Ga13C2 (space group R-3m) was studied in DFT-PBEsol, where its volume of the unit cell (hexagonal axes) equals 868.9 Å³, its number of atoms in the cell equals 45 and its volume per atom equals 19.31 Å³.
AgTe2Tl (space group P4/nmm) was studied in r²SCAN+rVV10, where its unit cell volume (Z = 2) equals 235.0 Å³ and its volume per atom equals 29.37 Å³.
Within MACE-MPA-0+D3(BJ) (machine-learned potential), C2Sr (space group C2/m) is found to have a cell volume V of 228.5 Å³, a number of atoms in the cell of 12 and a volume per atom of 19.05 Å³.
Within DFT-r2SCAN, Ca2IrO6Ru (space group C2/m) is found to have a volume of the conventional unit cell (Z = 2) of 224.6 Å³.
Within DFT-r2SCAN, NiAs-type ScTe (space group P63/mmc) is found to have a conventional cell volume of 102.7 Å³ and a number of atoms in the cell of 4.
Cs2CeBr6 (space group Fm-3m) was studied in DFT-r2SCAN, where its cell volume V equals 1404 Å³, its number of atoms in the cell equals 36 and its volume per atom equals 38.99 Å³.
Within DFT-r2SCAN, Al2BeCo3 (space group P-3m1) is found to have a conventional cell volume (6 atoms) of 62.58 Å³ and a volume per atom of 10.43 Å³.
Within DFT-PBEsol, LuBi(BO3)2 (space group Pc) is found to have a unit cell volume (20 atoms) of 239.0 Å³.
Within DFT-r2SCAN, CdIn6W3Zn2 (space group Fmmm) is found to have a unit-cell volume (48 atoms) of 883.2 Å³.
Cl4Cs2Cu (space group Pnma) was studied in r²SCAN0, where its unit-cell volume (Z = 4) equals 927.6 Å³.
BiNiO6Y2 (space group P21/c) was studied in r²SCAN+U+rVV10, where its unit-cell volume (80 atoms) equals 1016 Å³.
BaPbS2 (space group P21/c) was studied in DFT-r2SCAN, where its unit cell volume (16 atoms) equals 499.4 Å³.
ScSe3Si (space group R-3) was studied in rVV10, where its unit cell volume (hexagonal axes, 30 atoms) equals 745.2 Å³.
Within DFT-r2SCAN, H3ISr2 (space group P-3m1) is found to have a cell volume (6 atoms) of 119.3 Å³.
Within DFT-PBE, LaNi2Si2 (space group I4/mmm) is found to have a volume of the conventional unit cell of 164.4 Å³, a number of formula units Z of 2 and a volume per atom of 16.44 Å³.
Within DFT-r2SCAN, CuAlF6 (space group R-3) is found to have a cell volume (hexagonal axes) of 255.1 Å³ and a number of atoms in the cell of 24.
BaCaTe2 (space group P4/mmm) was studied in DFT-r2SCAN, where its volume of the unit cell equals 155.6 Å³, its number of formula units Z equals 1 and its volume per atom equals 38.90 Å³.
Within PET-OMat-S (machine-learned potential), LiN3Si2 (space group Cmc21) is found to have a unit cell volume (Z = 4) of 237.4 Å³.
Within AM05, Pt2TaTe8W (space group P2/m) is found to have a unit-cell volume (Z = 1) of 318.1 Å³.
Within r²SCAN-L, Ag2Cs2S4Ti (space group P42/mcm) is found to have a unit cell volume (Z = 2) of 506.9 Å³.
Within r²SCAN+rVV10, Br2Cl2CuK2 (space group Cmmm) is found to have a unit cell volume of 420.6 Å³ and a number of formula units Z of 2.
Nb2Si6Ta (space group C222) was studied in DFT-PBEsol, where its unit cell volume equals 258.4 Å³ and its number of atoms in the cell equals 18.
Hf12C7N4 (space group P3m1) was studied in DFT-r2SCAN, where its cell volume V (Z = 1) equals 291.9 Å³ and its volume per atom equals 12.69 Å³.
Within DFT-PBEsol, IrPt (space group Pmmn) is found to have a unit cell volume (Z = 2) of 58.12 Å³.
Within PET-OMat-S+D3(BJ) (machine-learned potential), S2Se4Zr3 (space group R3) is found to have a volume of the unit cell (hexagonal axes, 27 atoms) of 636.7 Å³.
Within r²SCAN+rVV10, Mg4ZnO5 (space group I4/m) is found to have a unit cell volume of 186.2 Å³ and a number of formula units Z of 2.
Within PBE+D3, AsIn2P (space group P3m1) is found to have a volume of the conventional unit cell of 110.6 Å³, a number of atoms in the cell of 4 and a volume per atom of 27.64 Å³.
Within DFT-r2SCAN, CuMn2O3 (space group Immm) is found to have a unit cell volume (12 atoms) of 123.2 Å³.
Within WC, Co2AlGe (space group Fm-3m) is found to have a unit-cell volume of 184.6 Å³ and a number of formula units Z of 4.
Se3TeW2 (space group P3m1) was studied in rev-vdW-DF2, where its volume of the conventional unit cell equals 130.4 Å³ and its number of formula units Z equals 1.
Ru4CuGa5 (space group P4/mmm) was studied in DFT-r2SCAN, where its volume of the conventional unit cell equals 134.4 Å³ and its number of formula units Z equals 1.
FInO3Se (space group P21/m) was studied in DFT-r2SCAN, where its cell volume V (Z = 2) equals 180.4 Å³.